Calculated properties

Compound & Space group & Case & Theory & Sommerfeld coefficient γ [mJ/(mol K²)] \\
\hline
MoPAs & Cmc2_1, no. 36 & biaxial ε∥ = -2.25%, (001) plane & PBEsol+DMFT & 1.287 \\
Zr2PdLi3Al2 & P3m1, no. 156 & - & PBEsol+DMFT & 12.424 \\
RuPt & P4/mmm, no. 123 & - & PBEsol+DMFT & 7.598 \\
Pt2CoCu4 & C2/m, no. 12 & - & PBEsol+DMFT & 76.23 \\
TiV3N2 & Imma & - & PBEsol+DMFT & 18.144 \\
Fe6Al2N & P4/mmm & - & PBEsol+DMFT & 143.10 \\
ScNiPt3Au & R3m, no. 160 & - & PBEsol+DMFT & 12.126 \\
Ti6CrMn5 & Cmmm, no. 65 & - & PBEsol+DMFT & 86.51 \\
AuNi2InSn4 & P-3m1, no. 164 & biaxial ε∥ = -1%, (11-20) plane & PBEsol+DMFT & 8.408 \\
TiAu5 & Cmmm, no. 65 & - & PBEsol+DMFT & 19.566 \\
LaRhSiN & P4/nmm, no. 129 & - & PBEsol+DMFT & 2.964 \\
FeGaIn & Pmmm, no. 47 & - & PBEsol+DMFT & 8.304 \\